crystal; space group; case; method; remark; substitutional energy [eV]
corundum-type titanium sesquioxide; R-3c, rhombohedral; tin substituting for titanium, 1-in-16 replacement; HSE06; doubtful: it includes the strain energy of another functional's geometry; 6.21
tetragonal BeHgGeSe4; I-4, tetragonal; indium substituting for germanium, 1-in-5 replacement; r2SCAN+D3(BJ); doubtful: it includes the strain energy of another functional's geometry; 0.28
triclinic NbSe2IBr; P-1, triclinic; chlorine substituting for iodine, 1-in-6 replacement; LDA; doubtful: it includes the strain energy of another functional's geometry; -0.61
monoclinic Y3Ru3Zn8; C2/m, monoclinic; gold substituting for ruthenium (8-fold site), 1-in-6 replacement; r²SCAN; -; 0.05
trigonal Cd5Hg3S8; P3m1, trigonal; tellurium substituting for sulfur (site 3 of 8), 1-in-24 replacement; PBEsol+D3(BJ); doubtful: it includes the strain energy of another functional's geometry; 0.93
rhombohedral KLa2TaO6; R3, rhombohedral; tungsten substituting for tantalum, 1-in-4 replacement; optB88-vdW; doubtful: it includes the strain energy of another functional's geometry; 3.51
orthorhombic Ag2BiInS4; Pmn21, orthorhombic; tin substituting for indium, 1-in-4 replacement; r2SCAN+rVV10; doubtful: it includes the strain energy of another functional's geometry; 1.30
cubic Sc3SiC; Pm-3m, cubic; tin substituting for silicon, 1-in-7 replacement; PBEsol; -; -0.55
IrRhCuSi; F-43m; Pd substituting for Cu, 1 in 8; PBEsol; -; 1.10
In2Al5P3As4; R3m; Te substituting for P (next to 4 Al), 1 in 9; AM05; doubtful: it includes the strain energy of another functional's geometry; 1.24
hexagonal Au2InSn3; P-6m2, hexagonal; aluminum substituting for tin (site 4 of 4), 1-in-18 replacement; r²SCAN; doubtful; -0.08
NbRh; Pmma; Co substituting for Rh (site 2 of 2), 1 in 12; PBEsol; -; 0.85
orthorhombic Sr4PSe2; Cmcm, orthorhombic; arsenic substituting for phosphorus, 1-in-6 replacement; TM; doubtful: it includes the strain energy of another functional's geometry; -0.25
orthorhombic Cu2ZnSiS4 (copper zinc silicon sulfide); Pmn21, orthorhombic; cadmium substituting for zinc, 1-in-4 replacement; PET-OMat-S (machine-learned potential); -; 0.37
tetragonal Hf7TiC8; P4/mmm, tetragonal; phosphorus substituting for carbon (site 1 of 4), 1-in-16 replacement; r²SCAN; -; 0.77
Rh3Pt; Pm-3m; Au substituting for Rh, 1 in 24; PBEsol; -; 0.61
tetragonal ZrAuAl2; P4/mmm, tetragonal; lithium substituting for gold, 1-in-8 replacement; HSE06; -; 0.98
tetragonal Mg2Pt; I4/mcm, tetragonal; manganese substituting for magnesium, 1-in-16 replacement; r²SCAN; -; 0.51
monoclinic Ba3Si2As4; C2/c, monoclinic; antimony substituting for arsenic (next to 2 Si), 1-in-16 replacement; HSE06; -; 0.60
h-TiAl2; -; antimony substituting for aluminum (site 1 of 3), 1-in-24 replacement; HSE06; -; 1.02
In2Si2O7; C2/m; Pd substituting for In, 1 in 6; LDA; doubtful: it includes the strain energy of another functional's geometry; 4.70
A15 V3Al; -; titanium substituting for aluminum, 1-in-8 replacement; r²SCAN; doubtful; 0.89
monoclinic AgPd2AuO4; P2/m, monoclinic; sulfur substituting for oxygen (3-fold site), 1-in-12 replacement; HSE06; -; 0.54
TaWS2Se2; -; arsenic substituting for selenium (next to 1 Ta and 2 W) in a sheet, 1-in-12 replacement; rMS-RPBEl; doubtful: it includes the strain energy of another functional's geometry; 1.40
Hg5ZnSeTe5; P1; As substituting for Te (site 4 of 5), 1 in 15; PBEsol; -; 0.83
TaNb2MoCo8; P-4m2; Zr substituting for Nb, 1 in 4; r²SCAN; -; -0.26
α-Cr5Al8; R3m, rhombohedral; tin substituting for aluminum (next to 9 Al and 3 Cr), 1-in-16 replacement; PBEsol; -; 1.82
Ba2AgAu4Sb3; C222; Mg substituting for Au (site 3 of 3), 1 in 12; PBEsol; -; 0.41
monoclinic LaPdGa2Si; C2, monoclinic; nickel substituting for silicon, 1-in-5 replacement; r²SCAN; -; 0.67
hexagonal CsSnSb; P63mc, hexagonal; bismuth substituting for antimony, 1-in-8 replacement; MACE-MPA-0 (machine-learned potential); -; 0.21
zinc silicate phase II; -; chromium substituting for silicon, 1-in-4 replacement; HSE06; -; 3.59
trigonal InAlAsSb; P3m1, trigonal; lead substituting for indium (next to 1 As and 3 Sb), 1-in-8 replacement; BEEF-vdW; -; 1.00